First-principles data

## CaMg5Au6 [P2/m, #10]
DFT (r2SCAN) results
ωp: 7.07 eV
Fermi velocity vF (rms): 11.2 ×10⁵ m/s
ρ0λ product: 11.4 ×10⁻¹⁶ Ω m²
minimum unscreened plasma frequency: 6.89 eV
ħω_p (max): 7.20 eV
figure of merit ρλ along the optimal transport axis: 11.0 ×10⁻¹⁶ Ω m²